First-principles data

| Compound | Space group | Method | Result |
|---|---|---|---|
| Y2AsBi | P4/mmm | DFT (LDA) | unit-cell volume 105.2 Å³; number of atoms in the cell 4 |
| tetragonal Ge1 O8 Si1 Zr2 | I-4 | r²SCAN+D3(BJ) | unit-cell volume 242.3 Å³; number of formula units Z 2 |